compound & space group & theory & result \\
\hline
FeLa$_{2}$BiO$_{6}$ & R$\bar{3}$ & r²SCAN+rVV10 & conventional cell volume (hexagonal axes) 429.7 Å³; number of atoms in the cell 30 \\
Ag$_{7}$Ni & C2/m & HISS & unit cell volume (16 atoms) 268.3 Å³; volume per atom 16.77 Å³ \\
Hf$_{6}$Co$_{5}$Cu & Immm & DFT (r2SCAN) & cell volume V (24 atoms) 385.7 Å³ \\
CaMg$_{2}$S$_{3}$ & C2/m & DFT (r2SCAN) & unit-cell volume (Z = 2) 232.3 Å³; volume per atom 19.36 Å³ \\
Ta$_{2}$W$_{2}$Mo & C2/m & MS-B86bl & volume of the conventional unit cell 163.9 Å³; number of formula units Z 2 \\
Ce6NbO12 & R-3 & r²SCAN+U & volume of the conventional unit cell (hexagonal axes, Z = 3) 869.8 Å³ \\
α-ThSi2-type LaGe$_{2}$ & - & DFT (r2SCAN) & conventional cell volume (12 atoms) 289.4 Å³ \\
Cs$_{2}$KCoH$_{6}$ & Fm$\bar{3}$m & DFT (r2SCAN) & unit cell volume 648.4 Å³; number of formula units Z 4 \\
La4Fe & Fdd2 & DFT (r2SCAN) & unit cell volume 1382 Å³; number of atoms in the cell 40 \\
ZrNb$_{3}$Si$_{4}$ & Pmm2 & PET-OMat-S (machine-learned potential) & conventional cell volume 133.3 Å³; number of formula units Z 1 \\
In$_{2}$AlAs$_{3}$ & P3m1 & DFT (PBEsol) & unit-cell volume 157.8 Å³; number of atoms in the cell 6 \\
ScGa$_{3}$Al$_{2}$ & P$\bar{3}$m1 & DFT (r2SCAN) & unit cell volume 800.6 Å³; number of atoms in the cell 48 \\